GGA-PBE predicts that half-Heusler MnNiSb (F-43m, #216) has a cell volume of 206.3 Å³ and a number of atoms in the cell of 12.

r²SCAN gives Ag2GeS3 (Cmc21) a cell volume of 536.6 Å³ and a number of atoms in the cell of 24.

r2SCAN+D3(BJ) gives α-quartz SiO2 a cell volume of 111.3 Å³ and a number of atoms in the cell of 9.

GGA-PBEsol predicts that InN (P4_2/mnm, #136) has a cell volume (Z = 4) of 129.8 Å³.

r2SCAN+U predicts that Ca2Ni3F15 (P1) has a cell volume of 247.6 Å³, a number of formula units Z of 1 and a volume per atom of 12.38 Å³.

r²SCAN gives NaY4BiTe4 (R-3m, #166) a cell volume (hexagonal axes, Z = 3) of 921.3 Å³ and a volume per atom of 30.71 Å³.

WC gives CuSnSb2 (I-42d, #122) a cell volume of 475.0 Å³, a number of atoms in the cell of 16 and a volume per atom of 29.69 Å³.

r²SCAN gives Hf2TiN4 (Pnma) a cell volume (28 atoms) of 310.2 Å³ and a volume per atom of 11.08 Å³.

GGA-PBEsol predicts that Li2InGaS3Se (P1) has a cell volume (8 atoms) of 174.6 Å³.

r2SCAN+D3(BJ) predicts that SrCl2 (P6_3/mmc, #194) has a cell volume (Z = 2) of 147.1 Å³.

PET-OMat-S (machine-learned potential) predicts that HfTiNb2N4 (P2/m, #10) has a cell volume (8 atoms) of 86.95 Å³.

GGA-PBEsol gives L11 CuNi a cell volume (hexagonal axes) of 64.51 Å³ and a number of atoms in the cell of 6.

PBE+D3 predicts that Na2ZnGe2Se6 (I4/mcm) has a cell volume (44 atoms) of 1097 Å³.

SG4 gives Mg2ScNi3 (P4/mmm, #123) a cell volume (6 atoms) of 85.93 Å³.

GGA-PBEsol predicts that ScO2 (P4_2/mnm, #136) has a cell volume of 74.53 Å³ and a number of formula units Z of 2.

MS2 predicts that AlIn3Sb4 (P-43m) has a cell volume of 265.4 Å³, a number of formula units Z of 1 and a volume per atom of 33.17 Å³.

HSEsol gives InScCu2O2Te2 (P4mm, #99) a cell volume of 137.1 Å³, a number of formula units Z of 1 and a volume per atom of 17.14 Å³.

r²SCAN gives TiIr2 (Cmmm) a cell volume of 174.2 Å³ and a number of atoms in the cell of 12.

GGA-PBEsol predicts that Ag4CuAu3P4 (I-42m, #121) has a cell volume (24 atoms) of 404.2 Å³ and a volume per atom of 16.84 Å³.

PET-OMat-S (machine-learned potential) predicts that Zr5Ru4Ni (P4/mmm, #123) has a cell volume (Z = 1) of 173.1 Å³.

MACE-MPA-0+D3(BJ) (machine-learned potential) gives Sc2Br4ICl (Cm, #8) a cell volume of 496.3 Å³ and a number of formula units Z of 2.

PBEsol+D3 predicts that SrGaH5 (F-43m, #216) has a cell volume of 280.0 Å³, a number of formula units Z of 4 and a volume per atom of 10.00 Å³.

SCAN gives MgSc3N (Pm-3m, #221) a cell volume (5 atoms) of 91.55 Å³.

r²SCAN predicts that CsGaSb4Si2S12 (P-42c, #112) has a cell volume (40 atoms) of 1061 Å³ and a volume per atom of 26.52 Å³.

r²SCAN gives RhIr3Al4 (I4/mmm, #139) a cell volume (16 atoms) of 213.8 Å³ and a volume per atom of 13.36 Å³.

r2SCAN+rVV10 gives Bi3SbTe6 (P21/m) a cell volume (20 atoms) of 711.8 Å³.

r2SCAN+rVV10 predicts that InCrO2 (R-3m, #166) has a cell volume (hexagonal axes, Z = 3) of 150.6 Å³.

r2SCAN+U gives Sr4CoO5 (R-3m) a cell volume (hexagonal axes) of 528.0 Å³ and a number of atoms in the cell of 30.

r²SCAN predicts that BaPd2SnAs (I4/mmm, #139) has a cell volume of 451.6 Å³, a number of formula units Z of 4 and a volume per atom of 22.58 Å³.

r²SCAN predicts that InAlWO6 (P42nm) has a cell volume (18 atoms) of 196.0 Å³.

r2SCAN+D3(BJ) gives Sn4Se7S (P3m1, #156) a cell volume of 310.9 Å³ and a number of formula units Z of 1.

GGA-PBEsol predicts that KYCd2Cl8 (Cm, #8) has a cell volume of 650.4 Å³, a number of formula units Z of 2 and a volume per atom of 27.10 Å³.